{"compound": "MnZnSe2", "space_group": "No. 115", "method": "LDA+U", "volume of the conventional unit cell (Z = 1) [Å³]": 87.80}
{"compound": "TiGeSi", "space_group": "No. 43", "method": "MACE-MPA-0 (machine-learned potential)", "unit-cell volume (Z = 8) [Å³]": 360.5}